DFT results

* Ba2Si (Pnma), (001) surface, 19.9 Å film: GGA-PBEsol (remark: doubtful: the gap is so narrow that the bands may be crossed or inverted) theoretical band gap 0.0 eV
* Zr2Fe2Al (Immm), -1.5% uniaxial strain parallel to [100]: EAM (force field) lowest optical phonon at the zone centre (negative if imaginary) 65.82 cm⁻¹